First-principles data

According to PET-OMat-S (machine-learned potential), Pd2Co13 [P-1] has a volume of the unit cell of 173.1 Å³ and a number of formula units Z of 1. According to r²SCAN, VMnOsGe [F-43m] has a unit-cell volume (Z = 4) of 218.9 Å³ and a volume per atom of 13.68 Å³. According to r²SCAN, Li3Sr3Si2P2 [R3m] has a volume of the conventional unit cell (hexagonal axes) of 669.9 Å³, a number of atoms in the cell of 30 and a volume per atom of 22.33 Å³. At the r²SCAN level, gadolinium titanate [C2/m] shows a cell volume V (22 atoms) of 334.2 Å³ and a volume per atom of 15.19 Å³. According to HSE, Al2CS [P-3m1] has a unit cell volume (8 atoms) of 133.0 Å³. According to r²SCAN, Sc7B10S2 [P-31m] has a cell volume (76 atoms) of 933.3 Å³. According to revTPSS, gugiaite (Ca2BeSi2O7) has a cell volume (24 atoms) of 276.7 Å³ and a volume per atom of 11.53 Å³. According to MACE-MPA-0 (machine-learned potential), Hf5Pd [P4/mmm] has a volume of the conventional unit cell of 125.5 Å³ and a number of atoms in the cell of 6. According to r²SCAN, GdLu2AlC [P4/mmm] has a unit cell volume (5 atoms) of 110.4 Å³. At the optB88-vdW level, Ca2CdSnCl8 [P4mm] shows a conventional cell volume of 336.5 Å³ and a number of formula units Z of 1. According to r²SCAN, Rb3TlZn6O8 [P21] has a unit cell volume of 560.5 Å³ and a number of atoms in the cell of 36. According to r²SCAN, KGaOS [Pmm2] has a unit-cell volume (Z = 1) of 81.86 Å³. According to GGA-PBE, KScNb2O6 [P4/mmm] has a volume of the unit cell of 128.3 Å³ and a number of formula units Z of 1. At the r²SCAN level, BaSrY4O8 [Pmc21] shows a unit-cell volume of 423.4 Å³ and a number of formula units Z of 2. At the r²SCAN level, Y6Ge2As3Se [C2/m] shows a cell volume (24 atoms) of 596.6 Å³. According to LDA, Cs2FeCl4 [I4/mmm] has a cell volume V (Z = 2) of 387.2 Å³. According to r²SCAN, MoAl5 [P6322] has a cell volume of 181.2 Å³ and a number of atoms in the cell of 12. At the PBE+D3(BJ) level, NbSeTe [P63mc] shows a conventional cell volume of 140.8 Å³ and a number of atoms in the cell of 6. According to HSE, KIF2 [P63/mmc] has a volume of the conventional unit cell (Z = 2) of 213.8 Å³ and a volume per atom of 26.72 Å³. According to GGA-PBEsol, Nb6Mo [R-3] has a volume of the unit cell (hexagonal axes, Z = 3) of 359.2 Å³ and a volume per atom of 17.11 Å³. At the PBE+D3(BJ) level, ZrSSe [R3m] shows a unit cell volume (hexagonal axes) of 205.0 Å³ and a number of formula units Z of 3. According to r²SCAN, La4Ge3 [I-43d] has a volume of the unit cell of 828.8 Å³ and a number of formula units Z of 4. According to r²SCAN, Eu2V2O7 [C2/m] has a volume of the conventional unit cell of 344.1 Å³, a number of formula units Z of 2 and a volume per atom of 15.64 Å³. At the r²SCAN+rVV10 level, SnGe3Te4 [Amm2] shows a volume of the unit cell of 454.8 Å³ and a number of atoms in the cell of 16. At the r²SCAN level, Ra3Am2O7 [I4/mmm] shows a unit cell volume (Z = 2) of 445.4 Å³. At the LDA level, Pb3S2Se [C2/c] shows a unit cell volume (24 atoms) of 622.9 Å³ and a volume per atom of 25.95 Å³. At the r²SCAN level, ScTaMnCo3 [R3m] shows a volume of the conventional unit cell (hexagonal axes, Z = 3) of 243.5 Å³ and a volume per atom of 13.53 Å³. According to r²SCAN, Mn2ZnP2 [P-4m2] has a unit-cell volume of 90.15 Å³ and a number of atoms in the cell of 5. According to r²SCAN, shandite Rh3Sn2S2 [R-3m] has a volume of the conventional unit cell (hexagonal axes, Z = 3) of 373.4 Å³ and a volume per atom of 17.78 Å³. According to EAM (force field), Mg5ZrTa3 [C2] (remark: doubtful: it relaxed to a cell whose proportions differ from the given one's by over 8%) has a unit-cell volume of 375.9 Å³ and a number of formula units Z of 2. According to GGA-PBE, MnS2 [Fd-3m] has a unit cell volume (Z = 16) of 887.3 Å³. At the PET-OMat-S+D3(BJ) (machine-learned potential) level, InAlP2 [P3m1] shows a unit cell volume of 91.04 Å³ and a number of atoms in the cell of 4.